DFT results

crystal & space group & functional & result \\
\hline
VCrB₂ & C2/m & SevenNet-0 (machine-learned potential) & unit cell volume (Z = 4) 139.9 Å³ \\
Zr₃Hg & Pm-3m & DFT-PBEsol & cell volume V (4 atoms) 83.88 Å³ \\
cubic cesium tin bromide & Pm-3m & DFT-PBEsol & unit-cell volume (5 atoms) 193.6 Å³ \\
rhenium heptafluoride (ReF₇) & P-1 & r²SCAN+rVV10 & cell volume (Z = 2) 201.8 Å³ \\
tetragonal scheelite lutetium niobate & - & PET-OMAD-S (machine-learned potential) & cell volume V (Z = 4) 283.4 Å³; volume per atom 11.81 Å³ \\
In2SbGaAlAs5 & Cm & DFT-r2SCAN & unit cell volume 535.8 Å³; number of formula units Z 2 \\
Ga₃BP₄ & R3m & SevenNet-l3i5 (machine-learned potential) & cell volume (hexagonal axes, 24 atoms) 437.6 Å³ \\
lanthanum silver oxysulfide (LaAgOS) & P4/nmm & DFT-r2SCAN & cell volume 150.6 Å³; number of formula units Z 2 \\
Mg₂HgCdS₄ & I-42m & DFT-HSE06 & conventional cell volume 386.1 Å³; number of formula units Z 2 \\
Sn₂GeSeTe₂ & P-3m1 & SCAN & cell volume (6 atoms) 169.8 Å³; volume per atom 28.30 Å³ \\
ScHfPSe & R3m & DFT-r2SCAN & volume of the conventional unit cell (hexagonal axes, Z = 3) 232.1 Å³ \\
Co5IrNi2Si4 & I-42m & DFT-PBEsol & unit cell volume 293.9 Å³; number of formula units Z 2 \\
InAl₂NAs₂ & Imm2 & DFT-r2SCAN & cell volume V (Z = 2) 236.2 Å³; volume per atom 19.68 Å³ \\
C₄S₆ & P2₁/c & HSE06+D3 & volume of the conventional unit cell (20 atoms) 412.3 Å³ \\
Cs₂SrHgCl₆ & Fm-3m & DFT-HSE06 & unit cell volume 1344 Å³; number of formula units Z 4 \\
AlSnSeS & Ima2 & AM05 & unit-cell volume (Z = 4) 392.9 Å³ \\